Calculations on Pd3 Se4 Sr1 (Pm-3n, No. 223) with r²SCAN yield a shear modulus of 28 GPa and a Young's modulus E of 76 GPa.

With r²SCAN, we obtain for Ag2 Cr1 F8 (P-1, No. 2) a shear modulus of 19 GPa and a Young's modulus E of 51 GPa.

Calculations on Ga2 Pd1 Sr2 (C2/m, No. 12) with r²SCAN yield a shear modulus of 13.0 GPa, a Young's modulus E of 35.4 GPa, a Poisson's ratio ν of 0.36, a calculated density of 5.33 g/cc, a bulk modulus (K) of 42.1 GPa and a Ranganathan–Ostoja-Starzewski anisotropy index of 3.1.

Calculations on Ag1 Cu1 O4 V1 (Pnma, No. 62) with r²SCAN yield a shear modulus of 33.0 GPa, a Young's modulus E of 88.8 GPa, a Poisson's ratio ν of 0.35, a calculated density of 5.70 g/cc, a bulk modulus (K) of 96.7 GPa and a Ranganathan–Ostoja-Starzewski anisotropy index of 0.51.

Calculations on BaIrSnGe2 (I4mm) with r²SCAN yield a shear modulus of 43.7 GPa, a Young's modulus E of 112 GPa, a Poisson's ratio ν of 0.29, a calculated density of 8.56 g/cc, a bulk modulus (K) of 87.1 GPa and a Ranganathan–Ostoja-Starzewski anisotropy index of 0.03.

With r²SCAN, we obtain for Ag1 Ca2 O3 (C2/m, No. 12) a shear modulus of 58 GPa and a Young's modulus E of 148 GPa.

Calculations on ordered YAu2Ga1.5Al0.5 (P-4m2, No. 115) with r²SCAN yield a shear modulus of 31.4 GPa, a Young's modulus E of 86.2 GPa, a Poisson's ratio ν of 0.37, a calculated density of 10.2 g/cc, a bulk modulus (K) of 112 GPa and a Ranganathan–Ostoja-Starzewski anisotropy index of 0.37.

With r²SCAN, we obtain for BaMg (Pm-3m) a shear modulus of 11.0 GPa, a Young's modulus E of 27.0 GPa, a Poisson's ratio ν of 0.23, a calculated density of 3.19 g/cc, a bulk modulus (K) of 16.6 GPa and a Ranganathan–Ostoja-Starzewski anisotropy index of 2.0.

Calculations on Ce6 Nb1 O12 (R-3, No. 148) with r²SCAN yield a shear modulus of 62 GPa and a Young's modulus E of 164 GPa.

With r²SCAN, we obtain for Mn2 Pd9 Sc1 (P4/mmm, No. 123) a shear modulus of 58.4 GPa, a Young's modulus E of 156 GPa, a Poisson's ratio ν of 0.34, a calculated density of 10.2 g/cc, a bulk modulus (K) of 161 GPa and a Ranganathan–Ostoja-Starzewski anisotropy index of 1.1.

Calculations on C8H23AgN2O5 (P-1, No. 2) with r2SCAN+rVV10 yield a shear modulus of 5.8 GPa, a Young's modulus E of 15.5 GPa, a Poisson's ratio ν of 0.34, a calculated density of 1.76 g/cc, a bulk modulus (K) of 14.6 GPa and a Ranganathan–Ostoja-Starzewski anisotropy index of 1.3.

Calculations on NiAs-type nickel(II) telluride (P63/mmc, No. 194) with r²SCAN yield a shear modulus of 34.6 GPa, a Young's modulus E of 85.4 GPa, a Poisson's ratio ν of 0.24, a calculated density of 8.36 g/cc, a bulk modulus (K) of 53.2 GPa and a Ranganathan–Ostoja-Starzewski anisotropy index of 0.20. In experiments on NiTe (P63/mmc), the density is 8.37 g/cm³ (NiAs type, X-ray density, X-ray powder diffraction) and the bulk modulus is 103 GPa.